Calculated properties

| crystal | space group | method | result | experiment |
|---|---|---|---|---|
| orthorhombic AgAlSeS | No. 24 | r2SCAN meta-GGA | refractive index n_a (E ∥ a) 2.387; n_b 2.423; refractive index for light polarized along the c axis 2.344 | - |
| triclinic La2Mo2O9 | No. 1 | r2SCAN meta-GGA | refractive index n for polarisation along θ = 69° from z, φ = 83° from x 2.024; refractive index n for polarisation along θ = 22° from z, φ = −120° from x 2.110; refractive index n for polarisation along θ = 82° from z, φ = −10° from x 2.134 | - |
| monoclinic InNb3O9 | No. 4 | r2SCAN meta-GGA | n_b 2.294; refractive index n for polarisation along θ = 64° from z, φ = 0° from x 2.337; refractive index n for polarisation along θ = 26° from z, φ = 180° from x 2.346 | - |
| orthorhombic RbCu2VS4 | No. 40 | r2SCAN meta-GGA | refractive index n_a (E ∥ a) 2.276; n_b 2.176; refractive index for light polarized along the c axis 2.509 | - |
| rhombohedral ScInSeS | No. 160 | r2SCAN meta-GGA | ordinary refractive index 3.137; refractive index for light polarized along the c axis 3.232 | - |
| Ba3Si6O9N4 | P3 | r2SCAN meta-GGA | ordinary refractive index 1.774; refractive index for light polarized along the c axis 1.754 | - |
| tetragonal SnGe2Si | No. 122 | r2SCAN meta-GGA | ordinary refractive index 4.034; refractive index for light polarized along the c axis 3.997 | - |
| orthorhombic Cd2ZnSe2S | No. 36 | r2SCAN meta-GGA | refractive index n_a (E ∥ a) 2.473; n_b 2.454; refractive index for light polarized along the c axis 2.461 | - |
| monoclinic MgCdSe2 | No. 8 | r2SCAN meta-GGA | refractive index n for polarisation along θ = 61° from z, φ = 0° from x 2.267; refractive index n for polarisation along θ = 29° from z, φ = 180° from x 2.272; n_b 2.282 | - |
| orthorhombic SrAu2SiSe4 | No. 23 | r2SCAN meta-GGA | refractive index n_a (E ∥ a) 2.803; n_b 2.432; refractive index for light polarized along the c axis 2.627 | - |
| tetragonal MgZnS2 | No. 115 | r2SCAN meta-GGA | ordinary refractive index 2.139; refractive index for light polarized along the c axis 2.109 | - |
| Sr2P6O17 | P21 | r2SCAN meta-GGA | n_b 1.582; refractive index n for polarisation along θ = 29° from z, φ = 0° from x 1.584; refractive index n for polarisation along θ = 61° from z, φ = 180° from x 1.590 | - |
| orthorhombic MgHg2Se2S | No. 36 | r2SCAN and r2SCAN+rVV10 | refractive index n_a (E ∥ a) 2.697; n_b 2.690; refractive index for light polarized along the c axis 2.689 | - |
| tetragonal SrCaGe2N4 | No. 82 | r2SCAN meta-GGA | ordinary refractive index 2.321; refractive index for light polarized along the c axis 2.229 | - |
| Ba5As2O2 | Ima2 | r2SCAN and r2SCAN+rVV10 | refractive index n_a (E ∥ a) 2.531; n_b 2.599; refractive index for light polarized along the c axis 2.552 | - |
| monoclinic Ag2SiSe3 | No. 9 | r2SCAN and r2SCAN+rVV10 | refractive index n for polarisation along θ = 81° from z, φ = 180° from x 2.593; refractive index n for polarisation along θ = 9° from z, φ = 0° from x 2.837; n_b 2.881 | - |
| ZnGa2Te2S2 | P1 | r2SCAN meta-GGA | refractive index n for polarisation along θ = 84° from z, φ = −178° from x 2.633; refractive index n for polarisation along θ = 56° from z, φ = 87° from x 2.704; refractive index n for polarisation along θ = 35° from z, φ = −80° from x 2.824 | - |
| K3WO(SH)S3 | Pmn21 | r2SCAN and r2SCAN+rVV10 | refractive index n_a (E ∥ a) 1.872; n_b 1.868; refractive index for light polarized along the c axis 1.764 | - |
| 4H-SnSe2 | P63mc | r2SCAN and r2SCAN+rVV10 | ordinary refractive index 3.151; refractive index for light polarized along the c axis 2.756 | SnSe2 (P-3m1): refractive index = 3.26 (in the basal plane), refractive index = 2.88 (along c) |
| monoclinic SrS3O9 | No. 4 | r2SCAN meta-GGA | n_b 1.542; refractive index n for polarisation along θ = 39° from z, φ = 180° from x 1.582; refractive index n for polarisation along θ = 51° from z, φ = 0° from x 1.610 | - |
| monoclinic Bi4V2O11 | No. 8 | r2SCAN meta-GGA | refractive index n for polarisation along θ = 54° from z, φ = 180° from x 2.322; n_b 2.344; refractive index n for polarisation along θ = 36° from z, φ = 0° from x 2.390 | Bi2VO5.5 (alloy): refractive index = 2.4 (film, at 532 nm) |
| tetragonal ScTiTaO6 | No. 102 | r2SCAN meta-GGA | ordinary refractive index 2.303; refractive index for light polarized along the c axis 2.434 | - |
| orthorhombic GeRuS | No. 31 | r2SCAN meta-GGA | refractive index n_a (E ∥ a) 4.023; n_b 4.273; refractive index for light polarized along the c axis 4.524 | - |
| tetragonal MgGa2Te4 | No. 121 | r2SCAN meta-GGA | ordinary refractive index 2.869; refractive index for light polarized along the c axis 2.762 | - |